First-principles data

When tetragonal Cr3Ti4 in I4/mmm is calculated with DFT-PBEsol, the cell volume V (Z = 2) is 195.3 Å³.

We ran DFT-PBE on tetragonal PdFe2 in I4/mmm and found that its cell volume V (Z = 2) is 79.50 Å³.

We ran PBEsol+D3(BJ) on Hg2SnGeP4 in I-4 and found that its cell volume V is 366.6 Å³ and its number of formula units Z is 2.

When trigonal Pb2SnTeSe2 in P-3m1 is calculated with r²SCAN+rVV10, the cell volume V is 179.2 Å³ and the number of atoms in the cell is 6.

When orthorhombic CrMo2Fe6Si3 in Immm is calculated with DFT-PBEsol, the cell volume V is 271.6 Å³, the number of atoms in the cell is 24 and the volume per atom is 11.32 Å³.

When monoclinic Ti2TaVC4 in P2/m is calculated with DFT-r2SCAN, the cell volume V is 80.79 Å³, the number of atoms in the cell is 8 and the volume per atom is 10.10 Å³.

When rhombohedral Pd3Te2 in R32 is calculated with DFT-PBEsol, the cell volume V (hexagonal axes, Z = 3) is 311.5 Å³.

When rhombohedral Sr2PdCu in R3m is calculated with DFT-PBEsol, the cell volume V (hexagonal axes, Z = 3) is 372.8 Å³.

We ran DFT (LDA) on Ge and found that its cell volume V (8 atoms) is 178.6 Å³.

When NbS in Cm is calculated with DFT-r2SCAN, the cell volume V (8 atoms) is 133.8 Å³.

When monoclinic ordered BaGe2Te1.5Se3.5 in Cc is calculated with r²SCAN+rVV10, the cell volume V (64 atoms) is 1992 Å³.

We ran DFT-PBEsol on tetragonal ZnAl2SiN4 in I-42m and found that its cell volume V (Z = 2) is 165.6 Å³.

We ran PBE+D3(BJ) on Bi2Te3 in R-3m and found that its cell volume V (hexagonal axes) is 504.3 Å³ and its number of formula units Z is 3.

When tetragonal Au2SbI in P4/mmm is calculated with r²SCAN+rVV10, the cell volume V is 229.0 Å³, the number of atoms in the cell is 8 and the volume per atom is 28.63 Å³.

When CrAs in Pnma is calculated with r²SCAN+D4, the cell volume V (Z = 4) is 131.6 Å³ and the volume per atom is 16.45 Å³.

When tetragonal ordered Sc0.5Ga0.5YN2 in P-42m is calculated with DFT-PBEsol, the cell volume V (8 atoms) is 121.4 Å³.

We ran PET-MAD-S 1.6 (machine-learned potential) on orthorhombic Pb3SeTe2 in Immm and found that its cell volume V (Z = 2) is 400.0 Å³ and its volume per atom is 33.34 Å³.

When cubic BaSrHfTiO6 in F-43m is calculated with DFT-PBEsol, the cell volume V is 522.1 Å³ and the number of formula units Z is 4.

When orthorhombic Ba2PtO4 in Pbam is calculated with r²SCAN-L, the cell volume V (14 atoms) is 228.0 Å³ and the volume per atom is 16.28 Å³.

We ran DFT-PBE on CoAl2 in P2/m and found that its cell volume V is 78.93 Å³ and its number of formula units Z is 2.

We ran DFT-PBE on Sn2Sb2Se5 in Cm and found that its cell volume V is 527.0 Å³ and its number of atoms in the cell is 18.

When cubic Fr2KLuI6 in Fm-3m is calculated with PET-MAD-S 1.6 (machine-learned potential), the cell volume V (40 atoms) is 2024 Å³ and the volume per atom is 50.60 Å³.

When Re5RuB2 in Cm is calculated with DFT-r2SCAN, the cell volume V is 196.0 Å³, the number of atoms in the cell is 16 and the volume per atom is 12.25 Å³.

We ran HSEsol on Rh3Mg2Ga in P4/mmm and found that its cell volume V (Z = 1) is 83.11 Å³ and its volume per atom is 13.85 Å³.

We ran DFT-r2SCAN on hexagonal Sc3ZrB8 in P6/mmm and found that its cell volume V (12 atoms) is 121.3 Å³.

We ran DFT-PBE on Li2FCl in P3m1 and found that its cell volume V is 62.19 Å³, its number of formula units Z is 1 and its volume per atom is 15.55 Å³.

When tetragonal RbNi12CuZn9Sb2 in P4/mmm is calculated with DFT-r2SCAN, the cell volume V (Z = 1) is 352.0 Å³.

When orthorhombic HfPbSi2O8 in Pmmm is calculated with SevenNet-l3i5 (machine-learned potential), the cell volume V is 132.1 Å³ and the number of formula units Z is 1.

We ran DFT-PBEsol on orthorhombic CsHgZn3As3 in Pmm2 and found that its cell volume V (8 atoms) is 190.5 Å³.

When tetragonal PrOI in P4/nmm is calculated with rev-vdW-DF2, the cell volume V (6 atoms) is 154.8 Å³.

We ran MACE-MPA-0 (machine-learned potential) on cubic Si in Ia-3 and found that its cell volume V (16 atoms) is 294.6 Å³.

When orthorhombic MgAsP in Pna2_1 is calculated with DFT-HSE06, the cell volume V (Z = 4) is 300.0 Å³.